First-principles data

1. tetragonal MgZr₄ (I4/m, No. 87): r²SCAN B 80.0 GPa
2. orthorhombic In₃SnSr₄ (Pmm2, No. 25): r²SCAN d ln μ/d ln V of the magnetic moment μ 0.34, B 30.5 GPa
3. monoclinic Ca₂CrNbO₆(010) slab (P2₁/c, No. 14), slab thickness = 11.0 Å: r2SCAN+rVV10 (remark: not the ground state; doubtful: it includes the strain energy of another functional's geometry) surface formation energy 1.7 J m⁻²
4. MnCo3H4 (Pm-3m): r²SCAN reflectance at a wavelength of 450 nm 57 %, reflectance at a wavelength of 550 nm 59 %, reflectance at a wavelength of 633 nm 60 %, reflectance at a wavelength of 650 nm 58 %
5. In2AlGaPAs3 (Cm): r²SCAN atomic volume 25 Å^3/atom
6. tetragonal Mg₂TiZr₂ (I4/mmm, No. 139): r²SCAN (remark: metallic, and in good metals electrons carry most of the heat) K/G 1.66, longitudinal wave velocity 5.34 km/s, v_t 3.09 km/s, average sound velocity 3.42 km/s, Debye temperature 365 K, amorphous limit of the lattice thermal conductivity 0.82 W/m-K
7. chalcopyrite CuGaSe2 (I-42d): r2SCAN+rVV10 formation enthalpy -0.6 eV per atom [experimental value: formation enthalpy -0.8203 eV/atom]
8. magnesite (MgCO3) (R-3c): revPBE bulk elastic modulus 93 GPa [experimental value: bulk modulus 102.8 GPa (magnesite, 298 K)]
9. Cu2CdSnSe3S (Cm): HSE06 theoretical band-gap energy 0.7 eV
10. tetragonal O₄SnZr (I4̄m2, No. 119): r²SCAN wavenumber of the most intense Raman band 522 cm⁻¹, % of total integrated Raman intensity in the dominant peak 24, scattering efficiency of the strongest Raman-active phonon 97 ×10⁻⁹ per cm per sr, Raman efficiency (total) 410 ×10⁻⁹ per cm per sr, ⟨ε_∞⟩ 3.94
11. orthorhombic PdSc₂Th (Cmcm, No. 63): r²SCAN theoretical band-gap energy 0.0 eV
12. rhombohedral PSb₃Sc₈Te₄ (R3̄m, No. 166): r²SCAN average interband ε₂ between 800 and 2500 nm 9.6
13. monoclinic CCl₂N₂Sr₂ (C2/m, No. 12): r²SCAN electron DOS effective mass 0.50 m_e, N_c at room temperature 8.9e+18 cm⁻³, energy separation to the next conduction band 0.66 eV, m_h* 3.8 m_e, effective hole mass for density of states calculations 7.6 m_e, effective valence band density of states (300 K) 5.3e+20 cm⁻³
14. trigonal C₂Ge₂Ta₃Ti (P3m1, No. 156): r²SCAN ε_2 at 3 eV excluding the intraband (Drude) term 14, ε_2 at 5 eV excluding the intraband (Drude) term 12
15. cubic BaGePt (P2₁3, No. 198): WC density of states N(E) averaged over approximately E_F ± 0.4 eV 0.297 states/eV per atom
16. rhombohedral CdPbSeTe (R3m, No. 160), neutral Te on the Pb site (Te_Pb), 28-atom supercell: PBEsol theoretical widest band gap in the vicinity of the Fermi level 0.757 eV, theoretical E_LUMO − E_HOMO 0.000 eV
17. orthorhombic BeO₃Zn₂ (Cmc2₁, No. 36): HSE06 with spin-orbit coupling where it matters, over all directions average electron effective mass 0.35 m_e
18. monoclinic AsSSe (P2₁, No. 4): r²SCAN powder d_eff 13.9 pm/V, maximum SHG coefficient d for parallel pump and harmonic polarizations 24.8 pm/V, Miller's rule coefficient Δ 0.074 pm/V
19. tetragonal AuPd₆Sb (P4/mmm, No. 123), 121Sb Mössbauer spectrum: r²SCAN δ_IS (Sb, rel. to InSb) 0.92 mm/s, e²qQ for Sb 0.20 mm/s, antimony electric field gradient (V_zz) -0.46 ×10²¹ V/m², quadrupole asymmetry parameter for antimony 0.00
20. rhombohedral Cl₂IRb (R3̄m, No. 166): HSE03 lowest zone-center optical phonon frequency (negative if imaginary) 27.81 cm⁻¹
21. Rb2HfSb2O6 (C2/m): r2SCAN+rVV10 shifted to the HSE06 gap refractive index for 589 nm light polarised parallel to the c-axis 1.84, index of refraction along b at a wavelength of 589 nm 1.93, refractive index along a* (λ = 589 nm) 1.94
22. rhombohedral AgAsF₆ (R3̄, No. 148): HSE06 electronic dielectric constant 2.13, optical refractive index 1.46, birefringence δ 0.012, reflectance in the transparent region below the gap 0.035, optical polarizability 7.31 Å³ per formula unit
23. monoclinic Ga₂O₉Y₄ (P2₁/c, No. 14), Cl atom occupying an O lattice site (Cl_O), 4e (0.19, 0.01, 0.61), under optimal growth conditions for forming this defect: r2SCAN with HSE06 band edges defect formation energy of the +1 charge state for E_F at the valence band edge -2.71 eV, defect formation energy of the 0 charge state for E_F at the valence band edge 1.94 eV, defect formation energy of the -1 charge state for E_F at the valence band edge 5.72 eV
24. Y4Zr3O12 (P-1), Co on Zr's site, site 1a at 0 0 0: r2SCAN with HSE06 band edges (0/−1) thermodynamic transition level above the valence band edge 2.04 eV, (0/−1) thermodynamic transition level below the conduction band edge 3.79 eV